diniobium pentoxide [C2/m], +3.38% shear strain between [100] and [010]; LMBJ; conduction-band effective mass: 0.89 m_0; vs experiment: Nb2O5 (α): electron mass = 4 m_e (oxygen-deficient, n-type, Seebeck effect)
W₉PoO₂₈(O₂) [P1̄]; r2SCAN+U; net magnetization: 0.00 μB per atom
Rh₂PtZn₄ [I4/mmm]; r²SCAN; rhodium 4d occupation number per atom: 8.8; centre of gravity of the occupied Rh 4d states with respect to the Fermi energy: -2.12 eV; platinum 5d occupation number per atom: 9.3; centre of gravity of the occupied Pt 5d states with respect to the Fermi energy: -3.56 eV; zinc 3d occupation number per atom: 10; centre of gravity of the occupied Zn 3d states with respect to the Fermi energy: -7.07 eV
Rb₄SnPb₃Br₁₂ [I4/m]; HSE; formation energy: -1.39 eV/atom
Gd₂Sc₂Ge₂C [I4/mmm]; r²SCAN; mean Bader atomic volume of gadolinium: 19.7 Å3; mean Bader atomic volume of scandium: 10.7 Å3; mean Bader atomic volume of germanium: 35.5 Å3; mean Bader atomic volume of carbon: 16.0 Å3
PdCrF₆ [R3̄]; r2SCAN+U; me* (∥ ab): 6.3 m_0; c-axis electron effective mass: 5.6 m_0
Ca₃SbO [Pm3̄m], (210) facet; r2SCAN+rVV10; specific surface energy: 0.49 J/m2
TaFeB [P-62m]; r²SCAN; root-mean-square displacement of tantalum along the c axis at 298 K: 0.045 angstrom; rms displacement of Ta perpendicular to c at 298 K: 0.046 angstrom; root-mean-square displacement of iron along the c axis at 298 K: 0.061 angstrom; rms displacement of Fe perpendicular to c at 298 K: 0.049 angstrom; root-mean-square displacement of boron along the c axis at 298 K: 0.063 angstrom; rms displacement of B perpendicular to c at 298 K: 0.066 angstrom